orthorhombic ScVCo₂Sb₂ in Pmn2₁ was studied in HSE06, where its high-frequency dielectric constant equals 17.9, its refr. index equals 4.23, its optical birefringence equals 0.018, its reflectance R (hν < Eg) equals 0.382 and its αe equals 20.8 Å³ per formula unit. Within r2SCAN, Sm2EuBeO5 in P21/c (remark: 4f levels left out; 4f moments left out) is found to have a rate of change of the band gap with pressure of -3.2 meV/GPa, a computed derivative of the band gap with respect to ln V of 0.48 eV, a computed hydrostatic deformation potential of the lowest direct gap (dE/d ln V) of 0.45 eV, a logarithmic derivative of the magnetic moment with respect to volume of 0.01 and a modulus of hydrostatic compression of 151 GPa. Within r2SCAN, CuCr2S4 in Fd-3m is found to have a root-mean-square displacement of Cu along one axis at 0 K of 0.045 Å, a root-mean-square displacement of Cr along one axis at 0 K of 0.043 Å and a root-mean-square displacement of S along one axis at 0 K of 0.048 Å. Within HSE06+SOC, electrons in CdAl4As4Se in R3m is found to have a Seebeck coefficient at 600 K and a carrier concentration of 1e+18 cm⁻³ of -565 μV/K, a Seebeck coefficient at 600 K and a carrier concentration of 1e+19 cm⁻³ of -368 μV/K, a Seebeck coefficient at 600 K and a carrier concentration of 1e+20 cm⁻³ of -183 μV/K and a Seebeck coefficient at 600 K and a carrier concentration of 1e+21 cm⁻³ of -51 μV/K.